DFT results

| Formula | Symmetry | System | Functional | Remark | Result |
|---|---|---|---|---|---|
| Na6GaF12 | R-3 | - | r2SCAN | - | ΔE_hull 31 meV/atom; atomization energy per atom 3.54 eV per atom; density ρ 2.92 g/cm^3 |
| C5H8N2O5 | P-1 | - | r2SCAN+rVV10 | - | ΔE_hull 107 meV/atom; atomization energy per atom 4.74 eV per atom; density ρ 1.75 g/cm^3 |
| Sn3Ge8Pb | P3m1 | -1.5% biaxial strain in the (11-20) plane | r2SCAN | - | E(ε) − E(0) 5.098 meV/atom; mean in-plane normal stress in the tension-positive convention -2.040 GPa |
| hexagonal intermetallic LaAu₃ | P6₃/mmc, hexagonal | - | r2SCAN | - | elastic stiffness C11 97.7 GPa; elastic stiffness C12 60.4 GPa; elastic stiffness C13 89.5 GPa; elastic stiffness C33 154 GPa; elastic stiffness C44 36.5 GPa |
| rhombohedral intermetallic BaPt₂Cu | R3̄m, rhombohedral | - | r2SCAN | - | unsigned quadrupole coupling constant (QCC) of Cu 25.1 MHz; Cu NQR frequency ν_NQR (highest line) 12.6 MHz |
| tetragonal yttrium zirconium nitride (YZr₄N₄) | I4/m, tetragonal | - | r2SCAN | - | energy of the highest-frequency phonon mode 65 meV |
| Ru2AlGe | P4/mmm | - | r2SCAN | - | average interband ε₂ between 800 and 2500 nm 5.1 |
| melt-quenched amorphous Ti₀.₄₉Ta₀.₃₁Al₀.₂O₂.₀₅₅ | - | - | r2SCAN+rVV10 | a learned potential made the glass; this method failed its lab check; its conductivities tend to be low | Allen-Feldman thermal conductivity at 100 K 0.408 W m-1 K-1; Allen-Feldman thermal conductivity at 150 K 0.597 W m-1 K-1; Allen-Feldman thermal conductivity at 200 K 0.740 W m-1 K-1; Allen-Feldman thermal conductivity at 250 K 0.847 W m-1 K-1; Allen-Feldman thermal conductivity at 400 K 1.03 W m-1 K-1; Allen-Feldman thermal conductivity at 500 K 1.09 W m-1 K-1 |
| Y5P4S | I4/m | - | r2SCAN | - | bulk resistivity at room temperature 16.0 μΩ·cm |
| Zr3Rh2AuAl3 | P-62m | - | r2SCAN | - | average interband ε₂ between 800 and 2500 nm 29 |
| triclinic H10 Ni1 O16 P4 | P1̄, triclinic | - | r2SCAN+U+rVV10 | - | average spin moment per Ni atom including induced moments 2 μ_B |
| orthorhombic intermetallic NiRu₄Ir | Amm2, orthorhombic | - | r2SCAN | - | elastic stiffness C11 633 GPa; elastic stiffness C12 187 GPa; elastic stiffness C13 188 GPa; elastic stiffness C22 581 GPa; elastic stiffness C23 200 GPa; elastic stiffness C33 567 GPa |
| Bi2Sn2Te5 | P-3m1 | - | r2SCAN+rVV10 shifted to the HSE06 gap | - | ordinary index no at 589 nm (E ⊥ c) 4.69; refractive index along the c axis at 589 nm 5.21 |
| tetragonal gadolinium cuprate | I4/mmm, tetragonal | - | r2SCAN | - | unsigned quadrupole coupling constant (QCC) of Cu 3.91 MHz; Cu NQR frequency ν_NQR (highest line) 1.95 MHz |
| monoclinic sodium neptunium tin telluride (Na₃NpSn₂Te₆) | C2/m, monoclinic | - | r2SCAN+rVV10 | - | formation enthalpy -0.82 eV per atom |
| monoclinic intermetallic W₆Mo | C2/m, monoclinic | - | PET-OMAD-S (machine-learned potential) | - | formation enthalpy 0.00 eV per atom |